| crystal | space group | method | density of states at the Fermi level [per eV per atom] |
|---|---|---|---|
| Zr₃Ru₄Ga | P4/mmm, no. 123 | DFT-r2SCAN | 0.23 |